Ni6As2P [P-6] / PBEsol / volume of the unit cell (Z = 1) 105.3 Å³
Zr4Si5Ge3 [Cm] / PBEsol / unit cell volume 404.6 Å³ / number of formula units Z 2 / volume per atom 16.86 Å³
ZnLaO2 [P4/mmm] / r2SCAN / conventional cell volume (4 atoms) 55.50 Å³ / volume per atom 13.88 Å³
LaBa2O3 [Immm] / PBEsol / unit cell volume 229.5 Å³ / number of atoms in the cell 12
Ti3Ge [Pm-3m] / HISS / volume of the conventional unit cell 63.39 Å³ / number of atoms in the cell 4 / volume per atom 15.85 Å³
GaAgMg [Immm] / r2SCAN / unit cell volume (Z = 4) 216.5 Å³
Li2CrCl4 [C2/m] / SevenNet-l3i5 (machine-learned potential) / volume of the conventional unit cell 286.8 Å³ / number of formula units Z 2
LiBe2P2N5 [Cmc21] / r2SCAN / conventional cell volume (40 atoms) 331.2 Å³
AlTiN2 [I-42d] / LDA / unit cell volume 175.7 Å³ / number of atoms in the cell 16
Zr6FeMg5 [Immm] / r2SCAN / volume of the conventional unit cell 501.7 Å³ / number of atoms in the cell 24
MoMg3 [Cmcm] / r2SCAN / unit cell volume 303.0 Å³ / number of atoms in the cell 16
CaRb2F4 [I4/mmm] / r2SCAN / unit-cell volume (14 atoms) 274.3 Å³
Pd2FrF5 [Imma] / r2SCAN / cell volume V (Z = 4) 566.1 Å³
CuKSe2 [Pmmm] / r2SCAN / volume of the conventional unit cell 108.9 Å³ / number of formula units Z 1 / volume per atom 27.22 Å³
LiZn [R-3m] / PBE+D3 / unit cell volume (hexagonal axes, Z = 3) 83.47 Å³ / volume per atom 13.91 Å³
wurtzite GaN [P63mc] / PBEsol / unit cell volume (4 atoms) 45.49 Å³
NbO2 [P63/mmc] / HSE06+D3(BJ) / unit cell volume 141.5 Å³ / number of formula units Z 4 / volume per atom 11.79 Å³
SnGeS3Se [P1] / PET-MAD-S 1.6 (machine-learned potential) / unit cell volume 163.2 Å³ / number of formula units Z 1 / volume per atom 27.19 Å³
Ba2TiSnO6 [Fm-3m] / PBE / conventional cell volume 555.1 Å³ / number of formula units Z 4
Zn5SeS4 [I-4m2] / r2SCAN / conventional cell volume 403.4 Å³ / number of formula units Z 2
HoFe4P2 [P42/mnm] / r2SCAN / cell volume V (14 atoms) 192.2 Å³ / volume per atom 13.73 Å³
Al4Ru3Co [Im-3m] / PBEsol / unit cell volume (Z = 2) 204.5 Å³ / volume per atom 12.78 Å³
PdSr3Ba2 [Immm] / r2SCAN / unit cell volume (12 atoms) 612.9 Å³
NbTa2B4 [P1] / r2SCAN / conventional cell volume (Z = 2) 145.0 Å³ / volume per atom 10.35 Å³
Al10PtNiTi2 [I4/mmm] / EAM (force field) (remark: doubtful: it relaxed to a cell whose proportions differ from the given one's by over 8%) / volume of the unit cell (Z = 2) 485.6 Å³
MoNb2HfN4 [P2/m] / MACE-MPA-0 (machine-learned potential) / unit cell volume 88.14 Å³ / number of atoms in the cell 8
ZnKP [P213] / HSEsol / unit cell volume (Z = 4) 282.0 Å³
Pr2Ni3Ge5 [Ibam] / PBE / unit cell volume 702.4 Å³ / number of formula units Z 4
PbCdAsSb [Cm] / HSE06 / conventional cell volume 263.8 Å³ / number of atoms in the cell 8
ordered In0.5Ga0.5S [R3m] / r²SCAN+D4 / volume of the unit cell (hexagonal axes, 12 atoms) 288.4 Å³
SnSi3 [R-3m] / MACE-MPA-0 (machine-learned potential) / cell volume (hexagonal axes) 571.9 Å³ / number of formula units Z 6
AuAgSb2Te2 [Cc] / r²SCAN+rVV10 / unit cell volume 665.3 Å³ / number of atoms in the cell 24 / volume per atom 27.72 Å³